Simulation summary

| formula | space group | method | result |
|---|---|---|---|
| La2Y6Sc | P-6m2 | r2SCAN | E_above_hull 86 meV/atom; cohesive energy 3.98 eV per atom; total density of states (TDOS) at E_F 0.84 per eV per atom; bare linear specific-heat coefficient γ_b 17.82 mJ/(mol K²); mass per unit volume 4.67 g/cm³ |
| Au₃Mg₆Ba₂ | P6̄2m, no. 189 | r2SCAN | E_above_hull 94 meV/atom; cohesive energy 2.65 eV per atom; total density of states (TDOS) at E_F 0.56 per eV per atom; bare linear specific-heat coefficient γ_b 14.4 mJ/(mol K²); mass per unit volume 5.73 g/cm³; DFT+SOC formation energy -0.422 eV per atom |
| Pt6In5B2 | P-62m | r2SCAN | E_above_hull 50 meV/atom; cohesive energy 5.00 eV per atom; total density of states (TDOS) at E_F 0.21 per eV per atom; bare linear specific-heat coefficient γ_b 6.5 mJ/(mol K²); mass per unit volume 13.03 g/cm³; DFT+SOC formation energy -0.474 eV per atom |
| Pd₄Y₃Si₄ | Immm, no. 71 | r2SCAN | E_above_hull 19 meV/atom; cohesive energy 5.31 eV per atom; total density of states (TDOS) at E_F 0.54 per eV per atom; bare linear specific-heat coefficient γ_b 14.1 mJ/(mol K²); mass per unit volume 6.54 g/cm³ |